Compound & Symmetry & Theory & Cell volume [Å³] & Number of formula units Z & Volume per atom [Å³] \\
\hline
NbW & Pm-3m & DFT-PBE & 33.85 & 1 & 16.92 \\